First-principles data

Crystal & Space group & Theory & Result \\
\hline
Ba3Ir2O9 & R-3m, #166 & PBE & site magnetic moment (max.) 0.79 μ_B; saturation magnetic polarisation Js 0.00 T; energy advantage of parallel spin alignment over the best alternative arrangement -117 meV per magnetic atom \\
ordered Al0.5In0.5N & Cm, #8 & PET-OMAD-S (machine-learned potential) & longitudinal wave velocity of the polycrystalline aggregate 6.872 km s⁻¹; speed of sound (shear waves, polycrystal) 3.677 km s⁻¹; θD from the mean sound velocity 522.5 K \\